Computed values

When BiAgCaO₄ in #82 is calculated with B1WC (remark: doubtful: it relaxed to a cell whose proportions differ from the given one's by over 8%), the V/N is 20.2 Å³ per atom.